InSbSe3 (P3m1), sheet, 2 layers by r2SCAN+D3(BJ) -> cleaving energy 0.3 J m⁻²
rhombohedral BSe (R$\bar{3}$m), free-standing 2D crystal, number of layers: 4 by PET-OMAD-S+D3(BJ) (machine-learned potential) -> cleaving energy 0.6 J m⁻²
BiSb3Se4Te2 (Cm), sheet, 1 layer by r2SCAN+D3(BJ) -> cleaving energy 0.3 J m⁻²
rhombohedral SbAt$_3$ (R$\bar{3}$), free-standing 2D crystal, number of layers: 2 by rVV10 -> cleaving energy 0.3 J m⁻²
monoclinic WSnS$_2$Se$_2$ (Cm), free-standing 2D crystal, number of layers: 3 by r2SCAN+rVV10 -> cleaving energy 0.4 J m⁻²
rhombohedral AgP$_2$BiSe$_6$ (R$\bar{3}$), free-standing 2D crystal, number of layers: 2 by rev-vdW-DF2 -> cleaving energy 0.3 J m⁻²
rhombohedral TiSn$_2$S$_6$ (R$\bar{3}$), free-standing 2D crystal, 1L by r2SCAN+D3(BJ) -> cleaving energy 0.3 J m⁻²
Hf2ZrSe6 (C2/m), sheet, 1 layer by r2SCAN+D3(BJ) -> cleaving energy 0.3 J m⁻²
trigonal Mg$_2$SeI$_2$ (P$\bar{3}$m1), free-standing 2D crystal, number of layers: 3 by r2SCAN+D3(BJ) -> cleaving energy 0.2 J m⁻²
orthorhombic SiTe (Cmc2$_1$), free-standing 2D crystal, number of layers: 3 by rVV10 -> cleaving energy 0.4 J m⁻²
trigonal Hf$_2$SnS$_6$ (P$\bar{3}$1m), free-standing 2D crystal, number of layers: 2 by r2SCAN+D3(BJ) -> cleaving energy 0.3 J m⁻²
SnMoSe4 (Cm), sheet, 1 layer by r2SCAN+rVV10 -> cleaving energy 0.4 J m⁻²
monoclinic Sc$_2$Bi$_2$Sb$_2$Te$_9$ (Cm), free-standing 2D crystal, 1L by rVV10 -> cleaving energy 0.4 J m⁻²
monoclinic Zr$_2$TiS$_3$Se$_3$ (Cm), free-standing 2D crystal, number of layers: 2 by rVV10 -> cleaving energy 0.4 J m⁻²
monoclinic Hf$_2$TiS$_5$Se (Cm), free-standing 2D crystal, number of layers: 2 by r2SCAN+rVV10 -> cleaving energy 0.3 J m⁻²
trigonal Sc$_2$Se$_3$ (P$\bar{3}$m1), free-standing 2D crystal, number of layers: 2 by r2SCAN+D3(BJ) -> cleaving energy 0.3 J m⁻²
monoclinic HfSeTe (P2$_1$/m), free-standing 2D crystal, number of layers: 2 by r2SCAN+D3(BJ) -> cleaving energy 0.3 J m⁻²
hexagonal Co$_2$AsTe$_2$ (P6$_3$/mmc), free-standing 2D crystal, 1L by r2SCAN+rVV10 -> cleaving energy 0.4 J m⁻²